First-principles data

According to r2SCAN+rVV10, Cr1 S2 Se4 V2 in P3m1 has an energy above the hull (EAH) of 133 meV/atom, a cohesive energy of the solid of 4.16 eV/atom, a density of states at the Fermi level of 0.25 per eV per atom, a γ_band of 5.22 mJ/(mol K²) and a ρ_calc of 4.88 g/cc.
At the r2SCAN+rVV10 level, Ba2 Br2 F1 Te1 in Ibam shows an energy above the hull (EAH) of 64 meV/atom, a cohesive energy of the solid of 4.47 eV/atom, a density of states at the Fermi level of 0.17 per eV per atom, a γ_band of 2.40 mJ/(mol K²), a ρ_calc of 4.94 g/cc and a formation enthalpy with spin-orbit coupling of -2.671 eV/atom.
According to DFT-r2SCAN, Ti3TaC4 (titanium tantalum carbide) in Cmmm has an energy above the hull (EAH) of 3 meV/atom, a cohesive energy of the solid of 7.52 eV/atom, a density of states at the Fermi level of 0.21 per eV per atom, a γ_band of 4.00 mJ/(mol K²), a ρ_calc of 7.44 g/cc and a formation enthalpy with spin-orbit coupling of -0.961 eV/atom.
At the DFT-r2SCAN level, LaMg3Cu intermetallic in P2_1/m shows an energy above the hull (EAH) of 51 meV/atom, a cohesive energy of the solid of 2.69 eV/atom, a density of states at the Fermi level of 0.52 per eV per atom, a γ_band of 6.15 mJ/(mol K²) and a ρ_calc of 3.88 g/cc.
At the DFT-r2SCAN level, Pd8Ga2Al intermetallic in C2/m shows an energy above the hull (EAH) of 44 meV/atom, a cohesive energy of the solid of 4.38 eV/atom, a density of states at the Fermi level of 0.36 per eV per atom, a γ_band of 9.2 mJ/(mol K²) and a ρ_calc of 10.43 g/cc.
At the DFT-r2SCAN level, ZrFe5 intermetallic in P6/mmm shows an energy above the hull (EAH) of 88 meV/atom, a cohesive energy of the solid of 4.86 eV/atom, a density of states at the Fermi level of 0.51 per eV per atom, a γ_band of 7.20 mJ/(mol K²) and a ρ_calc of 7.39 g/cc.
According to DFT-r2SCAN, Pt4Cu3Ga intermetallic in P4/mmm has an energy above the hull (EAH) of 13 meV/atom, a cohesive energy of the solid of 5.00 eV/atom, a density of states at the Fermi level of 0.18 per eV per atom, a γ_band of 3.44 mJ/(mol K²), a ρ_calc of 15.88 g/cc and a formation enthalpy with spin-orbit coupling of -0.322 eV/atom.
At the DFT-r2SCAN level, Sc2Zn6Ge3 (scandium zinc germanide) in P-62m shows an energy above the hull (EAH) of 52 meV/atom, a cohesive energy of the solid of 2.89 eV/atom, a density of states at the Fermi level of 0.18 per eV per atom, a γ_band of 4.7 mJ/(mol K²) and a ρ_calc of 6.29 g/cc.
According to DFT-r2SCAN, Pt4Cu15Au intermetallic in P4/mmm has an energy above the hull (EAH) of 1 meV/atom, a cohesive energy of the solid of 4.37 eV/atom, a density of states at the Fermi level of 0.31 per eV per atom, a γ_band of 14.8 mJ/(mol K²), a ρ_calc of 12.73 g/cc and a formation enthalpy with spin-orbit coupling of -0.133 eV/atom.
According to DFT-r2SCAN, PbMn4S8 (lead manganese sulfide) in R-3m has an energy above the hull (EAH) of 41 meV/atom, a cohesive energy of the solid of 3.80 eV/atom, a density of states at the Fermi level of 0.44 per eV per atom, a γ_band of 13.5 mJ/(mol K²), a ρ_calc of 3.94 g/cc and a formation enthalpy with spin-orbit coupling of -0.758 eV/atom.
According to DFT-r2SCAN, Sc4PdSnO (scandium palladium tin oxide) in Cmcm has an energy above the hull (EAH) of 109 meV/atom, a cohesive energy of the solid of 5.14 eV/atom, a density of states at the Fermi level of 0.45 per eV per atom, a γ_band of 7.49 mJ/(mol K²), a ρ_calc of 5.22 g/cc and a formation enthalpy with spin-orbit coupling of -1.378 eV/atom.
At the DFT-r2SCAN level, Sr2CuGa3Al4 intermetallic in P-4m2 shows an energy above the hull (EAH) of 49 meV/atom, a cohesive energy of the solid of 3.42 eV/atom, a density of states at the Fermi level of 0.28 per eV per atom, a γ_band of 6.7 mJ/(mol K²) and a ρ_calc of 4.50 g/cc.
According to DFT-r2SCAN, VPd2Pt4 intermetallic in C2/m has an energy above the hull (EAH) of 56 meV/atom, a cohesive energy of the solid of 5.36 eV/atom, a density of states at the Fermi level of 0.91 per eV per atom, a γ_band of 14.98 mJ/(mol K²), a ρ_calc of 16.68 g/cc and a formation enthalpy with spin-orbit coupling of -0.267 eV/atom.
At the r2SCAN+rVV10 level, Nb2CSe2 in R-3m shows an energy above the hull (EAH) of 12 meV/atom, a cohesive energy of the solid of 6.25 eV/atom, a density of states at the Fermi level of 0.20 per eV per atom, a γ_band of 2.40 mJ/(mol K²) and a ρ_calc of 6.76 g/cc.
At the DFT-r2SCAN level, SrAg2Sn2 intermetallic in I4/mmm shows an energy above the hull (EAH) of 95 meV/atom, a cohesive energy of the solid of 3.10 eV/atom, a density of states at the Fermi level of 0.40 per eV per atom, a γ_band of 4.70 mJ/(mol K²), a ρ_calc of 6.96 g/cc and a formation enthalpy with spin-orbit coupling of -0.285 eV/atom.
At the DFT-r2SCAN level, CaZrPt2 intermetallic in P4/mmm shows an energy above the hull (EAH) of 31 meV/atom, a cohesive energy of the solid of 5.84 eV/atom, a density of states at the Fermi level of 0.57 per eV per atom, a γ_band of 5.36 mJ/(mol K²), a ρ_calc of 10.64 g/cc and a formation enthalpy with spin-orbit coupling of -1.026 eV/atom.